Calculated properties

LaNiO2 [P4/mmm], -1.6% biaxial strain in the (001) plane; PBEsol+DMFT; Sommerfeld parameter γ 19.188 mJ/(mol K²)
orthorhombic SrMgCu$_2$ [Pmmn, orthorhombic]; r2SCAN; formation energy relative to the convex hull 72 meV per atom; cohesion energy 2.86 eV/atom; DOS at the Fermi level 0.46 per eV per atom; bare Sommerfeld coefficient 4.28 mJ/(mol K²); ρ$_{calc}$ 4.32 g cm⁻³